DFT results

[r2SCAN meta-GGA] wurtzite-stannite Ag2ZnGeS4: computed E_gap = 1.20 eV [experiment: Ag2ZnGeS4 (tetragonal, I-42m): band gap = 2.5 eV]
[HSE06 hybrid DFT] monoclinic La2Mn2CGe2(010) surface (C2/m), 10.2 Å thick film (remark: doubtful): work function = 3.47 eV